DFT results

crystal, functional, remark, result
"amorphous hafnium lanthanum aluminum tantalum oxide (La/(Hf+La+Al+Ta) = 0.26, Al/(Hf+La+Al+Ta) = 0.24, Ta/(Hf+La+Al+Ta) = 0.11)", r2SCAN with HSE06's shift, a learned potential made the glass, computed Eg (Tauc) 5.238 eV; RI at 633 nm 1.995
"a-Sb–Te–Se (57 at.% Sb, 28 at.% Te and 15 at.% Se)", r2SCAN with HSE06's shift, "a learned potential made the glass; this method failed a lab check: Tauc gap, between like materials", computed Eg (Tauc) 0.404 eV
"amorphous tantalum barium aluminum oxide (Ba/(Ta+Ba+Al) = 0.3, Al/(Ta+Ba+Al) = 0.2)", r2SCAN with HSE06's shift, a learned potential made the glass, computed Eg (Tauc) 5.16 eV; RI at 633 nm 1.904
"amorphous silicon aluminum zirconium oxide (Al/(Si+Al+Zr) = 0.29, Zr/(Si+Al+Zr) = 0.11)", r2SCAN with HSE06's shift, a learned potential made the glass, computed Eg (Tauc) 5.727 eV; RI at 633 nm 1.605